Simulation summary

Compound, Space group, Theory, Resistivity times mean free path along worst axis [×10⁻¹⁶ Ω m²]
Sr3Al5, "P6_3/mmc, no. 194", r2SCAN, 29.4